DFT results

| Crystal | Space group | Functional | Remark | Net moment [μB/formula unit] |
|---|---|---|---|---|
| ScMn6Sn2Ge4 | P6/mmm | r2SCAN | - | 0.00 |
| K2Na4Co2O5 | P42/mnm | r2SCAN+U | - | 0.00 |
| SrFeO6I | P312 | HSE06 | not the ground state; doubtful: two programs disagree under PBEsol | 5.00 |
| cubic perovskite barium zirconate | - | r2SCAN | - | 0.00 |
| Hf3TcNi2Sb3 | Imm2 | r2SCAN | - | 0.00 |
| CsNiCoF6 | Imma | r2SCAN+U | - | 2.00 |
| Ce2Fe17N3 | R-3m | r2SCAN | - | 43.27 |
| La2YbO4I | P4/mmm | r2SCAN | - | 0.00 |
| TiAu3In2 | P4/mmm | HSE06 | another spin order may be lower | 0.97 |
| Na2Au | I4/mmm | r2SCAN+rVV10 | - | 0.00 |
| Mn16MoSi15O48 | P1 | r2SCAN+U | - | 8.0 |
| CsClF4 | C2/m | HSE06 | - | 0.00 |
| TmHg4Tl3 | Im-3m | r2SCAN | 4f moments left out | 0.00 |
| ZrFe6Sn6 | P6/mmm | r2SCAN | - | 0.00 |
| L10 CoPt | - | LDA | - | 2.14 |
| Tb3Ni4P4 | Immm | r2SCAN | 4f moments left out | 0.00 |